Computed values

With RPBE, we obtain for B2 SrCd a cell volume (Z = 1) of 66.20 Å³.
Calculations on LaMo4P12 (Im-3) with PBE yield a cell volume (Z = 2) of 590.6 Å³.
With r2SCAN+rVV10, we obtain for Sn3WO6 (P63) a cell volume of 344.4 Å³, a number of formula units Z of 2 and a volume per atom of 17.22 Å³.
With r2SCAN+rVV10, we obtain for TaNbSb2 (C2/m) a cell volume of 1024 Å³ and a number of formula units Z of 12.
With r2SCAN+SOC, we obtain for La12Ga3Al (P4/mmm) a cell volume of 484.4 Å³ and a number of atoms in the cell of 16.
With r2SCAN, we obtain for Ti4AuGaC2 (P-6m2) a cell volume of 109.7 Å³ and a number of formula units Z of 1.
Calculations on Ta5MoN6 (P-6) with r2SCAN yield a cell volume of 135.4 Å³ and a number of formula units Z of 1.
Calculations on ScTiN (P-6m2) with PET-OMAD-S (machine-learned potential) yield a cell volume of 81.41 Å³ and a number of atoms in the cell of 6.
Calculations on Ti3WCoAl5 (P4mm) with PET-OMat-S (machine-learned potential) yield a cell volume (Z = 1) of 151.2 Å³ and a volume per atom of 15.12 Å³.
Calculations on Hf2Ag7 (I4/mmm) with r2SCAN yield a cell volume of 331.2 Å³, a number of formula units Z of 2 and a volume per atom of 18.40 Å³.
With r2SCAN, we obtain for ZnWO4 (P2/c) a cell volume (12 atoms) of 131.6 Å³.
Calculations on Sn2Cu (C2/c) with PBEsol yield a cell volume of 258.2 Å³, a number of formula units Z of 4 and a volume per atom of 21.52 Å³.